Formula, Symmetry, Method, Conventional cell volume [Å³], Number of formula units Z
W2NbTa, "Fm-3m, #225", r²SCAN, 269.5, 4